Computed values

According to HSE06 with spin–orbit coupling, holes in Zn4(P2S6)3 (C2/m) has a Seebeck coefficient (1e+18 cm⁻³ doping, 900 K) of 700 μV/K, a Seebeck coefficient (1e+19 cm⁻³ doping, 900 K) of 502 μV/K, a Seebeck coefficient (1e+20 cm⁻³ doping, 900 K) of 304 μV/K and a Seebeck coefficient (1e+21 cm⁻³ doping, 900 K) of 110 μV/K. According to r2SCAN+rVV10, ordered HgTe$_{0.75}$Se$_{0.25}$ (Pmn2$_1$, no. 31) (remark: without LO-TO splitting) has a highest-frequency Γ mode without LO–TO splitting of 164 cm-1. According to r2SCAN+rVV10, amorphous Y$_{29.9}$Al$_{6.3}$Si$_{3.1}$O$_{60.6}$ (remark: a learned potential made the glass) has a density of 4.702 g/cm3, a Young's modulus E of 107.439 GPa, a cation coordination number (mean) of 5.796, a mean bond distance of 2.202 Å and an energy of formation from the elements of -3.678 eV atom⁻¹. According to DFT (r2SCAN), gamma-MnP$_4$ (at 600 K) has a cutoff frequency for 50% of the phonon heat transport of 125 cm-1 and a cutoff frequency for 90% of the phonon heat transport of 233 cm-1. At the DFT (r2SCAN) level, Tl$_2$CdZnF$_6$ (Fm$\bar{3}$m, no. 225) (remark: without LO-TO splitting) shows a highest-frequency Γ mode without LO–TO splitting of 498 cm-1. According to DFT (r2SCAN), RuNiAgAl$_2$ (I4mm, no. 107) (+2.25% biaxial strain in the (001) plane) has an intraband plasma frequency ω$_p$ (isotropic average) of 4.864 eV, an in-plane Drude plasma frequency of 5.103 eV, a Drude plasma energy ħω_p along the c axis of 4.348 eV, a direction-averaged ρλ of 12.62 10⁻¹⁶ Ω m², a basal-plane ρλ of 11.29 10⁻¹⁶ Ω m² and a ρλ product along [001] of 16.51 10⁻¹⁶ Ω m². According to TASK, CuZrF$_6$ (I4/m, no. 87) has a net magnetization of 0.12 μ_B/atom. At the DFT (r2SCAN) level, LaNb$_3$Ga$_2$B$_4$ (C2/m, no. 12) shows an enthalpy of formation of -0.71 eV atom⁻¹. At the DFT (r2SCAN) level, Ba$_2$Pt$_4$AuSn$_3$ (P$\bar{4}$m2, no. 115) shows an imaginary part of the dielectric constant due to interband transitions at 0.5 eV of 62, an imaginary part of the dielectric constant due to interband transitions at 0.75 eV of 41, an imaginary part of the dielectric constant due to interband transitions at 1 eV of 29, an imaginary part of the dielectric constant due to interband transitions at 1.25 eV of 20, an imaginary part of the dielectric constant due to interband transitions at 1.5 eV of 17 and an imaginary part of the dielectric constant due to interband transitions at 2 eV of 14. According to r2SCAN+rVV10, Tl5YCl8 (C2) has a computed SOC-corrected minimum direct gap of 3.50 eV. At the r2SCAN with spin–orbit coupling level, holes in CaSnSeS (Pmm2, no. 25) (remark: The undoped crystal's own electrons and holes change the coefficient by 10 μV/K or more up to 10¹⁸ per cm³ at 300 K, up to 10¹⁹ at 600 K and up to 10¹⁹ at 900 K, and the second set's often at heavier doping and lower temperature too. Those values hang on the gap, and on giving electrons and holes the same relaxation time. r2SCAN usually makes a gap too narrow. HSE06 gives these bands a gap of 0.13 eV) shows a Seebeck coefficient (1e+18 cm⁻³ doping, 300 K) of 108 μV/K, a Seebeck coefficient (1e+19 cm⁻³ doping, 300 K) of 93 μV/K and a Seebeck coefficient (1e+20 cm⁻³ doping, 300 K) of 38 μV/K. According to DFT (r2SCAN), Ca$_2$TiPt$_4$Ge$_3$ (P$\bar{4}$m2, no. 115) has a mean net atomic charge of Ca from Bader analysis of 1.43 e, a mean net atomic charge of Ti from Bader analysis of 1.46 e, a mean net atomic charge of Pt from Bader analysis of -1.19 e and a mean net atomic charge of Ge from Bader analysis of 0.14 e. According to DFT (r2SCAN), Ba$_2$AgAu$_3$Al$_4$ (P$\bar{4}$m2, no. 115) has a 5d-projected local density of states at the Fermi level per eV per barium atom of 0.76, a 4d-projected local density of states at the Fermi level per eV per silver atom of 0.073, a 5d-projected local density of states at the Fermi level per eV per gold atom of 0.091 and a 3p-projected local density of states at the Fermi level per eV per aluminum atom of 0.79. At the r2SCAN with spin–orbit coupling level, holes in C12H10Cl2HgN2O4 (P-1) shows a maximum PF/τ at 300 K of 7.4 ×10¹⁰ W/(m K² s), a maximum PF/τ at 600 K of 9.3 ×10¹⁰ W/(m K² s) and a maximum PF/τ at 900 K of 10 ×10¹⁰ W/(m K² s). At the PET-OMat-S (machine-learned potential) level, LaRu$_2$SiP (I4mm, no. 107) shows a V/N of 17.5 Å³/atom. According to PET-MAD-S 1.6 (machine-learned potential), BaInAs (P3m1) has a lowest ω$_{opt}$(Γ) (< 0 if imaginary) of 90.86 cm-1. According to GW (G0W0@PBEsol), ordered Ga$_{0.5}$In$_{0.5}$P (P3m1, no. 156) has a computed minimum direct band gap of 1.425 eV. When Ga0.5In0.5P (alloy, F-43m) is measured, the band gap is 1.92 eV (298 K, totally disordered alloy, near 1:1 Ga:In). At the r2SCAN+rVV10 level, Pm-3m LaSn3(110) on P-4m2 InGaP2(100) [zincblende (110)] shows a shortest interatomic distance across the interface of 2.56 Å and an interface dipole barrier of -0.58 eV. At the DFT (PBEsol) level, In2P2S2Te5Se (P1) (+1% uniaxial strain along [010], other dimensions held) (remark: doubtful) shows an ε$_s$ of 19.4. According to DFT (r2SCAN), Li$_4$InTaO$_6$ (C2, no. 5) has a nearest-neighbour bond length d(Ta–O) of 1.98 Å, a nearest-neighbour bond length d(Li–O) of 2.08 Å and a nearest-neighbour bond length d(In–O) of 2.15 Å. At the DFT (r2SCAN) level, TaNb$_2$W$_2$Mo$_4$ (C2/m, no. 12) shows an imaginary part of the dielectric constant due to interband transitions at 0.5 eV of 54, an imaginary part of the dielectric constant due to interband transitions at 0.75 eV of 41, an imaginary part of the dielectric constant due to interband transitions at 1 eV of 33, an imaginary part of the dielectric constant due to interband transitions at 1.25 eV of 34, an imaginary part of the dielectric constant due to interband transitions at 1.5 eV of 31 and an imaginary part of the dielectric constant due to interband transitions at 2 eV of 25. According to rSCAN, Cd4Ag (I4/m) (remark: doubtful: it includes the strain energy of another functional's geometry) has an enthalpy of formation of 0.00 eV atom⁻¹. At the r2SCAN+rVV10 level, Cs$_4$CuAgP$_2$ (C2/m, no. 12) shows a n(Cs 5p) per atom summed over filled states of 5.9, a centre of gravity of the occupied Cs 5p states with respect to the top of the valence band of -10.03 eV, a n(Cu 3d) per atom summed over filled states of 9.8, a centre of gravity of the occupied Cu 3d states with respect to the top of the valence band of -2.17 eV, a n(Ag 4d) per atom summed over filled states of 9.8 and a centre of gravity of the occupied Ag 4d states with respect to the top of the valence band of -4.45 eV. At the DFT (PBEsol) level, MgHgZnS3 (P3m1) shows a length of lattice vector a of 3.971 Å, a cell parameter along the c axis of 19.62 Å, a density of 4.791 g/cm3 and a mean NN distance of 2.406 Å. At the hybrid DFT (HSE06) level, Cs2ThBr5I (I4mm, No. 107) (uniaxial [100] strain of +1.6%, laterally clamped) shows a mean NN distance of 3.142 Å, a shortest Cs nearest-neighbour distance of 4.105 Å and a longest Cs–neighbour distance in the first coordination sphere of 4.196 Å. According to r2SCAN+rVV10, AgIBr$_4$ (C2/c, no. 15) has a nearest-neighbour bond length d(Ag–Br) of 2.69 Å and a nearest-neighbour bond length d(I–Br) of 2.71 Å. At the HISS level, Ba1 Hf2 O6 Sr1 (R3m) (in the unit cell of BaSrTi2O6) shows an electron effective mass of 0.41 m_0. At the DFT (PBEsol) level, CsRbLiRhBr$_6$ (P3m1, no. 156) (+3% biaxial strain in the (11-20) plane) shows an ε$_s$ of 8.5. At the HSE06 with spin–orbit coupling level, holes in beta-Zn$_2$P$_2$O$_7$ shows a maximum PF/τ at 300 K of 6.5 ×10¹⁰ W/(m K² s), a maximum PF/τ at 600 K of 16 ×10¹⁰ W/(m K² s) and a maximum PF/τ at 900 K of 24 ×10¹⁰ W/(m K² s). According to MS1, Ag$_2$SnAsSe$_2$S$_2$ (P1, no. 1) (1 + 1 superlattice) has a density of states N(E) averaged over approximately E$_F$ ± 0.4 eV of 0.375 states/eV per atom. According to DFT (r2SCAN), Lu$_3$BiO$_3$ (C2/m, no. 12) has an energy above the convex hull of 45 meV atom⁻¹, an E$_{coh}$ of 6.37 eV atom⁻¹, a density of 10.52 g/cm3 and an energy of formation including the spin-orbit interaction of -2.959 eV atom⁻¹. At the DFT (r2SCAN) level, ordered Sc$_7$Zr$_{0.5}$Ti$_{0.5}$ (Amm2, no. 38) shows a V$_{zz}$(Zr) of 4.93 ×10²¹ V/m², a η of the EFG at Zr of 0.59, an absolute value of the nuclear quadrupole coupling constant of zirconium of 21.0 MHz, a highest pure quadrupole resonance frequency of zirconium of 5.94 MHz, a V$_{zz}$(Ti) of 1.69 ×10²¹ V/m² and a η of the EFG at Ti of 0.88.